{"formula": "Y3RhIn2Al3", "sg": "P-62m", "xc": "r²SCAN", "nearest neighbours (Rh–Al) [Å]": 2.72, "nearest neighbours (Y–Rh) [Å]": 2.86, "nearest neighbours (In–Al) [Å]": 2.87}
{"formula": "NiCu₂Al", "sg": "P4/mmm, tetragonal", "xc": "GGA-PBEsol", "density of states within about 0.2 eV of the Fermi level [states/eV per atom]": 0.464, "mean Fermi velocity [10⁵ m/s]": 5.458, "shear modulus (Hill average) [GPa]": 65.18, "Young's modulus (Hill average) [GPa]": 173.1, "elastic constant C11 [GPa]": 208.8, "elastic constant C12 [GPa]": 160.9}
{"formula": "CoNi₃Al₂", "sg": "Pmmm, orthorhombic", "case": "all spins aligned parallel", "xc": "GGA-PBEsol", "lattice constant a [Å]": 2.666, "lattice constant b [Å]": 3.269, "lattice constant c [Å]": 7.777, "density [g/cm³]": 7.079, "mean distance to the nearest neighbour [Å]": 2.463}
{"formula": "VTiCN", "sg": "R3m, rhombohedral", "xc": "HISS", "lowest optical phonon at the zone centre (negative if imaginary) [cm⁻¹]": 199.7}
{"formula": "TiMnO₄", "sg": "P2/c, monoclinic", "case": "neutral Ti monovacancy (V_Ti), 24 atoms/cell", "xc": "PBEsol+DMFT", "remark": "not the ground state", "largest lasting moment of a d shell in the paramagnet [μB]": 2.512, "largest instantaneous moment of a d shell [μB]": 2.849}
{"formula": "Mg₃Pd₄Al", "sg": "I4/mmm, tetragonal", "xc": "r²SCAN", "shear modulus [GPa]": 33.2, "Young's modulus [GPa]": 91.1, "Poisson ratio": 0.37, "density [g/cm³]": 7.15, "hydrostatic bulk modulus [GPa]": 117, "universal anisotropy index": 5.4}
{"formula": "K2Yb2BiAs", "sg": "P4mm", "xc": "r2SCAN+rVV10", "theoretical band gap [eV]": 0.1}
{"formula": "Ag2Ge4O9", "sg": "Pca21", "xc": "GGA-PBEsol", "energy of formation [eV per atom]": -1.3}